Calculated properties

Q: What does r2SCAN+rVV10 give for C40 NbGe2(0001)/orthorhombic RuGa2(010)?
A: The shortest distance across is 2.43 Å and the interface dipole is -0.624 eV.

Task: estimate the r2SCAN+rVV10 result for P4/nmm ZrS(001) on Cmcm YBO3(100).
Answer: shortest distance across 2.26 Å and interface dipole 0.540 eV

Q: What does r2SCAN+rVV10 give for tetragonal Hf3Te2(001)/cubic FeS2(100)?
A: The shortest distance across is 2.61 Å and the interface dipole is -0.222 eV.

Task: estimate the r2SCAN+rVV10 result for hexagonal WN(10-10)/cubic Li3Sb(100).
Answer: shortest distance across 2.00 Å and interface dipole 2.39 eV